Computed values

r²SCAN predicts that the (010) surface of Ba4AgZn3 in Pmm2 (ending in Ba2AgZn over Ba2Zn2) has a vacuum work function of 2.35 eV.

r²SCAN predicts that the MoTc2B (010) surface in No. 63 has a vacuum work function of 5.01 eV.

r²SCAN gives the ThCo2Sn2 (001) surface in No. 129 (terminated by Th over Sn) a vacuum work function of 2.50 eV.

DFT-LDA predicts that the (0001) surface of BiAs3 in R-3m (11.0 Å film) (remark: doubtful) has a vacuum work function of 4.61 eV.

r²SCAN predicts that the CaSc4Au5 (105) surface in No. 123 has a vacuum work function of 3.52 eV.

r2SCAN+rVV10 gives the Pb6Se5 (021) surface in No. 12 a vacuum work function of 3.52 eV.

r²SCAN gives the (0001) surface of TmCo4B in P6/mmm (ending in 3 Co over TmB2) a vacuum work function of 4.53 eV.

r²SCAN gives the Fe3Te4 (10-11) surface in No. 148 a vacuum work function of 4.75 eV.

r²SCAN gives the Cr3Si-type V3As (211) surface a vacuum work function of 3.91 eV.

rev-vdW-DF2 gives the BaAs3 (010) surface in No. 14 (3.9 Å film) a vacuum work function of 3.91 eV.

r²SCAN gives the YZnGa (0001) surface in No. 194 (terminated by Y over ZnGa) a vacuum work function of 2.85 eV.

r2SCAN+rVV10 predicts that the TlBi2 (0001) surface in No. 191 (terminated by Tl over 2 Bi) has a vacuum work function of 3.44 eV.

r²SCAN gives the DyCr4Al8 (110) surface in No. 139 (terminated by 2 Al over 2 Al and DyCr2) a vacuum work function of 4.55 eV.

r²SCAN gives the BiRu2O7 (110) surface in No. 24 a vacuum work function of 6.32 eV.

MS-B86bl predicts that the VMo (101) surface in No. 129 (10.9 Å film) has a vacuum work function of 4.02 eV.

r²SCAN predicts that the (101) surface of Sr2Pd in Pnma (ending in Sr over SrPd) has a vacuum work function of 2.45 eV.

r²SCAN gives the (112) surface of EuPtAs in I41md (ending in Pt over Eu) a vacuum work function of 3.79 eV.

r²SCAN predicts that the (10-11) surface of Mg2LaAs2 in P-3m1 (10.0 Å film) has a vacuum work function of 4.40 eV.

DFT-LDA predicts that the Mg2TaPt3 (110) surface in No. 123 (8.1 Å film) has a vacuum work function of 4.70 eV.

GGA-PBEsol predicts that a slab cut parallel to the (010) plane of CaMg5Sn6 (about 14 Å thick ({110} on the underlying tetragonal axes), with Li for the outermost Mg) (remark: doubtful) has a vacuum work function of 3.68 eV.

HSE predicts that a slab cut parallel to the (001) plane of CaIn2Ir4Ge4 (about 13 Å thick (on the ordered crystal's own axes)) has a vacuum work function of 5.03 eV.

r²SCAN gives the (010) surface of YSc2Sb in Cmcm a vacuum work function of 2.27 eV.

r²SCAN predicts that a slab cut parallel to the (100) plane of tin monoarsenide (SnAs) (about 8 Å thick, with In for the outermost Sn) has a vacuum work function of 4.52 eV.

r²SCAN predicts that the (10-10) surface of TiV2Co9 in P-3m1 has a vacuum work function of 4.37 eV.

DFT-LDA gives the V7Co (100) surface in No. 139 (10.3 Å film) a vacuum work function of 5.06 eV.

r²SCAN gives the (10-11) surface of CaYPd4In2 in P-6m2 (ending in Ca over Pd) a vacuum work function of 3.01 eV.

r²SCAN gives the Heusler Co2TiSi (100) surface (terminated by TiSi over 2 Co) a vacuum work function of 3.69 eV.

r²SCAN predicts that the CaCr2Al20 (100) surface in No. 227 (terminated by 2 Al over CaAl4) has a vacuum work function of 3.97 eV.

r²SCAN gives the (111) surface of Zr3Al2O in P4132 (ending in Zr3O3 over 3 Zr) a vacuum work function of 3.33 eV.

r²SCAN gives the LaSnO (201) surface in No. 129 a vacuum work function of 3.06 eV.

r²SCAN predicts that the Sc3Ge7 (001) surface in No. 65 (terminated by Sc2Ge3 over ScGe4) has a vacuum work function of 3.83 eV.

r²SCAN gives the CaZn2Ge2 (101) surface in No. 139 (terminated by a half layer of Ca over Zn) a vacuum work function of 2.97 eV.